Within r2SCAN meta-GGA, Cs2AlF7 (Cmmm) is found to have a total spin moment per formula unit of 0.00 μB.
Within r2SCAN meta-GGA, ZrTc2Sn (Fm-3m) is found to have a net moment per formula unit of 1.73 μB.